First-principles data

r²SCAN+rVV10 and r²SCAN gives trigonal Te in #152 a mean longitudinal polar phonon of 13 meV.
r2SCAN predicts that Zr2Ni2InSb in #122 has a mean longitudinal polar phonon of 31 meV.
r2SCAN predicts that pyrite-type PtP2 in Pa-3 has a mean longitudinal polar phonon of 40 meV.
r2SCAN predicts that LuBi3O6 in #148 has a mean longitudinal polar phonon of 49 meV.
r2SCAN gives RuSeS in Pmn21 a mean longitudinal polar phonon of 39 meV.
r2SCAN gives La2HfSe5 in #62 a mean longitudinal polar phonon of 23 meV.
r2SCAN predicts that LaBiCu2O2S2 in P4mm has a mean longitudinal polar phonon of 35 meV.